PbTbCuSe₃ [Pnma] by r2SCAN (remark: 4f levels left out) → gap slope with pressure -7.7 meV/GPa, calculated gap slope with log volume 0.40 eV, calculated least direct gap slope with log volume -0.56 eV, hydrostatic bulk modulus 52.3 GPa
MnIn₂SnO₆ [R3] by r²SCAN+U → gap slope with pressure -4.0 meV/GPa, calculated gap slope with log volume 0.66 eV, calculated least direct gap slope with log volume 0.66 eV, log moment slope with log volume 0.04, hydrostatic bulk modulus 165 GPa
Li₂P₂S₆ [C2/m] by r2SCAN → gap slope with pressure -26.6 meV/GPa, calculated gap slope with log volume 0.47 eV, calculated least direct gap slope with log volume 0.10 eV, hydrostatic bulk modulus 17.7 GPa
Sr₃CuNb₂O₉ [C2/m] by r2SCAN → gap slope with pressure -31.7 meV/GPa, calculated gap slope with log volume 4.41 eV, calculated least direct gap slope with log volume 4.54 eV, log moment slope with log volume 0.09, hydrostatic bulk modulus 139 GPa
BaIn₂Si₃O₁₀ [P2₁/m] by r2SCAN → gap slope with pressure 59.6 meV/GPa, calculated gap slope with log volume -7.08 eV, calculated least direct gap slope with log volume -7.01 eV, hydrostatic bulk modulus 119 GPa
AlMo₄Se₈ [F4̄3m] by r2SCAN → gap slope with pressure -15.7 meV/GPa, calculated gap slope with log volume 1.32 eV, calculated least direct gap slope with log volume 0.94 eV, log moment slope with log volume 0.59, hydrostatic bulk modulus 83.7 GPa